{"compound": "YAu2Al4", "space_group": "Pnma", "method": "r²SCAN", "field gradient Vzz (Y) [×10²¹ V/m²]": 5.01, "field gradient's asymmetry (Y)": 0.23}
{"compound": "Sc2FeCuC", "space_group": "P4/mmm", "method": "r²SCAN", "field gradient Vzz (Sc) [×10²¹ V/m²]": -8.30, "field gradient's asymmetry (Sc)": 0.24, "quadrupole coupling size (Sc) [MHz]": 44.2, "highest NQR line (Sc) [MHz]": 9.41, "field gradient Vzz (Fe) [×10²¹ V/m²]": -12.5, "field gradient's asymmetry (Fe)": 0.00}
{"compound": "Ba2SrCaPt", "space_group": "P4/mmm", "method": "r²SCAN", "field gradient Vzz (Ba) [×10²¹ V/m²]": -7.70, "field gradient's asymmetry (Ba)": 0.17, "quadrupole coupling size (Ba) [MHz]": 43.9, "highest NQR line (Ba) [MHz]": 22.1, "field gradient Vzz (Sr) [×10²¹ V/m²]": -7.66, "field gradient's asymmetry (Sr)": 0.00}
{"compound": "Sc2ZrNi3Al3", "space_group": "Amm2", "method": "r²SCAN", "field gradient Vzz (Sc) [×10²¹ V/m²]": 1.28, "field gradient's asymmetry (Sc)": 0.08, "quadrupole coupling size (Sc) [MHz]": 6.79, "highest NQR line (Sc) [MHz]": 1.45, "field gradient Vzz (Zr) [×10²¹ V/m²]": -3.85, "field gradient's asymmetry (Zr)": 0.71}
{"compound": "Cu2CdSnTe3Se", "space_group": "Cm", "method": "r2SCAN+rVV10", "field gradient Vzz (Cu) [×10²¹ V/m²]": -0.88, "field gradient's asymmetry (Cu)": 0.35, "quadrupole coupling size (Cu) [MHz]": 4.68, "highest NQR line (Cu) [MHz]": 2.39, "field gradient Vzz (Cd) [×10²¹ V/m²]": -0.71, "field gradient's asymmetry (Cd)": 0.12}
{"compound": "Cs2CaAg2(SCN)6·2H2O", "space_group": "P21/c", "method": "r2SCAN+rVV10", "field gradient Vzz (Ca) [×10²¹ V/m²]": 1.94, "field gradient's asymmetry (Ca)": 0.22, "quadrupole coupling size (Ca) [MHz]": 1.91, "highest NQR line (Ca) [MHz]": 0.408, "field gradient Vzz (O) [×10²¹ V/m²]": -13.5, "field gradient's asymmetry (O)": 0.80}
{"compound": "TiTaPd2", "space_group": "P4/mmm", "method": "r²SCAN", "field gradient Vzz (Ti) [×10²¹ V/m²]": 0.31, "field gradient's asymmetry (Ti)": 0.00, "quadrupole coupling size (Ti) [MHz]": 1.87, "highest NQR line (Ti) [MHz]": 0.402, "field gradient Vzz (Ta) [×10²¹ V/m²]": 1.65, "field gradient's asymmetry (Ta)": 0.00}
{"compound": "Ca5Ag2N2", "space_group": "C2/m", "method": "r2SCAN+rVV10", "field gradient Vzz (Ag) [×10²¹ V/m²]": -3.91, "field gradient's asymmetry (Ag)": 0.19, "field gradient Vzz (N) [×10²¹ V/m²]": -0.68, "field gradient's asymmetry (N)": 0.32, "quadrupole coupling size (N) [MHz]": 0.337, "highest NQR line (N) [MHz]": 0.280}
{"compound": "K2MoO2S2", "space_group": "C2/c", "method": "r2SCAN+rVV10", "field gradient Vzz (K) [×10²¹ V/m²]": -1.32, "field gradient's asymmetry (K)": 0.98, "quadrupole coupling size (K) [MHz]": 1.92, "highest NQR line (K) [MHz]": 1.10, "field gradient Vzz (Mo) [×10²¹ V/m²]": -4.09, "field gradient's asymmetry (Mo)": 0.97}
{"compound": "Fe3Co", "space_group": "P4/nmm", "method": "r²SCAN", "field gradient Vzz (Co) [×10²¹ V/m²]": -0.26, "field gradient's asymmetry (Co)": 0.00, "quadrupole coupling size (Co) [MHz]": 2.68, "highest NQR line (Co) [MHz]": 0.575}
{"compound": "NaSc5Te8", "space_group": "C2/m", "method": "r2SCAN+rVV10", "field gradient Vzz (Na) [×10²¹ V/m²]": -0.36, "field gradient's asymmetry (Na)": 0.48, "quadrupole coupling size (Na) [MHz]": 0.906, "highest NQR line (Na) [MHz]": 0.470}
{"compound": "Ta4Ir5Zn", "space_group": "P4/mmm", "method": "r²SCAN", "field gradient Vzz (Zn) [×10²¹ V/m²]": 0.09, "field gradient's asymmetry (Zn)": 0.00, "quadrupole coupling size (Zn) [MHz]": 0.251, "highest NQR line (Zn) [MHz]": 0.075}
{"compound": "Ti4Pd", "space_group": "I4/mmm", "method": "r²SCAN", "field gradient Vzz (Pd) [×10²¹ V/m²]": -10.3, "field gradient's asymmetry (Pd)": 0.18, "quadrupole coupling size (Pd) [MHz]": 164, "highest NQR line (Pd) [MHz]": 48.9}
{"compound": "Sr2PdAu4Ga3", "space_group": "P-4m2", "method": "r²SCAN", "field gradient Vzz (Sr) [×10²¹ V/m²]": 1.08, "field gradient's asymmetry (Sr)": 0.23, "quadrupole coupling size (Sr) [MHz]": 7.96, "highest NQR line (Sr) [MHz]": 1.32}
{"compound": "MgSnAsP", "space_group": "Cc", "method": "r2SCAN+rVV10", "field gradient Vzz (Mg) [×10²¹ V/m²]": 0.54, "field gradient's asymmetry (Mg)": 0.43, "quadrupole coupling size (Mg) [MHz]": 2.62, "highest NQR line (Mg) [MHz]": 0.761, "field gradient Vzz (Sn) [×10²¹ V/m²]": 0.46, "field gradient's asymmetry (Sn)": 0.34}
{"compound": "K2PdBr4F2", "space_group": "C2/m", "method": "r2SCAN+rVV10", "field gradient Vzz (K) [×10²¹ V/m²]": -1.34, "field gradient's asymmetry (K)": 0.53, "quadrupole coupling size (K) [MHz]": 1.95, "highest NQR line (K) [MHz]": 1.02, "field gradient Vzz (Br) [×10²¹ V/m²]": 53.7, "field gradient's asymmetry (Br)": 0.01}